- I4₁22 CdAs₂(100) covered by Fm3̄m Co₂MnSi(211): r2SCAN+rVV10 minimum atom–atom distance between film and substrate 2.27 Å, interface dipole potential step ΔV -0.08 eV
- Fm3̄m PbTe(110) covered by P4/mmm MnIr(112): r2SCAN+rVV10 minimum atom–atom distance between film and substrate 2.62 Å